{"compound": "BiIr2Ti2As", "space_group": "Pm", "system": "Bi vacancy (V_{Bi}), crystallographic site 1a located at 0.49, 0, 0.01", "method": "r2SCAN with HSE06 band edges", "transition level above valence band (+1/0) [eV]": 0.43, "transition level below conduction band (+1/0) [eV]": 0.81, "transition level above valence band (0/-1) [eV]": 0.61, "transition level below conduction band (0/-1) [eV]": 0.64, "transition level above valence band (-1/-2) [eV]": 0.78, "transition level below conduction band (-1/-2) [eV]": 0.46}
{"compound": "inverse spinel zinc orthostannate", "space_group": "Imma", "system": "Zn vacancy (V_{Zn}), crystallographic site 4c, frac. coords. [0.25, 0.25, 0.25]", "method": "HSE06", "remark": "further charges may be stable", "transition level above valence band (0/-2) [eV]": 1.10, "transition level below conduction band (0/-2) [eV]": 1.72}